{"compound": "MgBeGe2As4", "space_group": "I-4, No. 82", "method": "r²SCAN+rVV10", "r2SCAN Boltzmann-transport lattice thermal conductivity κ_l along the best-conducting direction at room temperature [W/(m·K)]": 24.33}
{"compound": "Be2SnSiAs4", "space_group": "I-4, No. 82", "method": "r2SCAN", "r2SCAN Boltzmann-transport lattice thermal conductivity κ_l along the best-conducting direction at room temperature [W/(m·K)]": 36.95}
{"compound": "CuAlSeS", "space_group": "I212121, No. 24", "method": "r2SCAN", "r2SCAN Boltzmann-transport lattice thermal conductivity κ_l along the best-conducting direction at room temperature [W/(m·K)]": 5.20}
{"compound": "tetragonal ZrOS", "system": "temperature: 300", "method": "r²SCAN+rVV10", "r2SCAN Boltzmann-transport lattice thermal conductivity κ_l along the best-conducting direction at room temperature [W/(m·K)]": 20.91, "isotopically pure average lattice thermal conductivity at room temperature (r2SCAN, BTE) [W/(m·K)]": 18.39, "4-phonon to total scattering rate ratio for heat-carrying modes (phonon BTE, r2SCAN, 300 K) [%]": 3.3, "phonon mean-free-path at a normalised accumulated thermal conductivity of 0.5 at room temperature (Peierls–Boltzmann equation, r²SCAN) [nm]": 20.4, "κ_ph,a (300 K, r2SCAN BTE) [W/(m·K)]": 20.91, "phonon thermal conductivity along b at room temperature from r²SCAN Boltzmann transport calculations [W/(m·K)]": 20.91}
{"compound": "Sr3AlO4F", "space_group": "I4/mcm, No. 140", "system": "temperature: 300", "method": "r²SCAN+rVV10", "r2SCAN Boltzmann-transport lattice thermal conductivity κ_l along the best-conducting direction at room temperature [W/(m·K)]": 2.37, "isotopically pure average lattice thermal conductivity at room temperature (r2SCAN, BTE) [W/(m·K)]": 2.34, "4-phonon to total scattering rate ratio for heat-carrying modes (phonon BTE, r2SCAN, 300 K) [%]": 19.2, "phonon mean-free-path at a normalised accumulated thermal conductivity of 0.5 at room temperature (Peierls–Boltzmann equation, r²SCAN) [nm]": 6.5, "κ_ph,a (300 K, r2SCAN BTE) [W/(m·K)]": 2.37, "phonon thermal conductivity along b at room temperature from r²SCAN Boltzmann transport calculations [W/(m·K)]": 2.37}
{"compound": "ZnGeN2", "space_group": "Pmc21, No. 26", "system": "temperature: 300, grain: 20", "method": "r2SCAN", "r2SCAN Boltzmann-transport lattice thermal conductivity κ_l along the best-conducting direction at room temperature [W/(m·K)]": 84.30, "isotopically pure average lattice thermal conductivity at room temperature (r2SCAN, BTE) [W/(m·K)]": 80.54, "4-phonon to total scattering rate ratio for heat-carrying modes (phonon BTE, r2SCAN, 300 K) [%]": 3.9, "phonon mean-free-path at a normalised accumulated thermal conductivity of 0.5 at room temperature (Peierls–Boltzmann equation, r²SCAN) [nm]": 414.6, "κ_ph,a (300 K, r2SCAN BTE) [W/(m·K)]": 84.30, "phonon thermal conductivity along b at room temperature from r²SCAN Boltzmann transport calculations [W/(m·K)]": 59.79}
{"compound": "SnGeTe2", "space_group": "Cm, No. 8", "system": "temperature: 300", "method": "r2SCAN", "r2SCAN Boltzmann-transport lattice thermal conductivity κ_l along the best-conducting direction at room temperature [W/(m·K)]": 1.98, "isotopically pure average lattice thermal conductivity at room temperature (r2SCAN, BTE) [W/(m·K)]": 1.66, "4-phonon to total scattering rate ratio for heat-carrying modes (phonon BTE, r2SCAN, 300 K) [%]": 14.1, "phonon mean-free-path at a normalised accumulated thermal conductivity of 0.5 at room temperature (Peierls–Boltzmann equation, r²SCAN) [nm]": 11.2, "κ_ph,a (300 K, r2SCAN BTE) [W/(m·K)]": 1.05, "phonon thermal conductivity along b at room temperature from r²SCAN Boltzmann transport calculations [W/(m·K)]": 1.96}
{"compound": "TiGeTe4", "space_group": "Cmc21", "method": "r²SCAN+rVV10", "r2SCAN Boltzmann-transport lattice thermal conductivity κ_l along the best-conducting direction at room temperature [W/(m·K)]": 6.25}